Calculated properties

According to r2SCAN + SOC, SrCaZnSb₂ (space group No. 36) (remark: The undoped crystal's own electrons and holes change the coefficient by 10 μV/K or more up to 10¹⁹ per cm³ at 600 K and up to 10¹⁹ at 900 K, and the second set's often at heavier doping and lower temperature too. Those values, of which some even have their sign reversed, hang on the gap, and on giving electrons and holes the same relaxation time. r2SCAN usually makes a gap too narrow. HSE06 gives these bands a gap of 0.42 eV) has a undoped Seebeck coefficient (a, 300 K) of -389 μV/K, a undoped Seebeck coefficient (a, 600 K) of -238 μV/K, a undoped Seebeck coefficient (a, 900 K) of -187 μV/K, a undoped Seebeck coefficient (b, 300 K) of 181 μV/K, a undoped Seebeck coefficient (b, 600 K) of 133 μV/K and a undoped Seebeck coefficient (b, 900 K) of 124 μV/K.
According to r2SCAN, a vacancy of O next to interstitial H in HfZrO4 (space group Pc) (an ordered alloy) (remark: the atom fills the vacancy) has a metastable transition level above valence band (+2/+1) of 0.39 eV, a metastable transition level above valence band (+1/0) of 4.15 eV and a metastable transition level above valence band (0/-1) of 4.04 eV.
At the r2SCAN+rVV10 with dielectric-dependent hybrid r2SCAN band edges level, the CuBr(100) [F4̄3m]/AlAs(100) [F4̄3m] heterointerface, coincidence cell 2 (remark: not checked against measurements) shows a valence offset (film less substrate) of 0.19 eV and a conduction offset (film less substrate) of 0.63 eV.
At the r2SCAN+U level, CaCu₃Fe₂Sb₂O₁₂ (space group No. 201) shows a field gradient's asymmetry (Fe) of 0.00, a field gradient Vzz (Sb) of -1.27 ×10²¹ V/m², a field gradient's asymmetry (Sb) of 0.00, a quadrupole coupling size (Sb) of 16.7 MHz, a highest NQR line (Sb) of 5.02 MHz and a field gradient Vzz (O) of -8.00 ×10²¹ V/m².